LDA gives niggliite (PtSn) a unit cell volume (Z = 2) of 77.95 Å³. GGA-PBEsol predicts that Sc2AlAs3 (P-6m2) has a cell volume of 118.3 Å³ and a number of formula units Z of 1. LDA predicts that Sr3MoS6 (C2/m) (remark: doubtful: it relaxed to a cell whose proportions differ from the given one's by over 8%) has a cell volume (Z = 2) of 465.3 Å³. r²SCAN gives Nb3TcSi8 (P4/mmm) a cell volume V of 169.6 Å³ and a number of atoms in the cell of 12. r²SCAN+U predicts that tetragonal Cu3O4 (P4/mnc, No. 128) has a unit cell volume (Z = 2) of 158.6 Å³ and a volume per atom of 11.33 Å³. r²SCAN predicts that orthorhombic MgHfZnGa (Pmmm, No. 47) has a volume of the conventional unit cell (Z = 1) of 69.32 Å³. MACE-MPA-0 (machine-learned potential) gives tetragonal Lu2SnTe (I-42d, No. 122) a conventional cell volume of 640.3 Å³ and a number of atoms in the cell of 16. PBE+D3(BJ) predicts that triclinic Zr2Br5Cl3 (P1, No. 1) has a cell volume of 308.1 Å³ and a number of formula units Z of 1.